Calculated properties

MACE-MPA-0 (machine-learned potential) run on Ti2W3C5 [Amm2] finished: cell volume V = 209.2 Å³, number of atoms in the cell = 20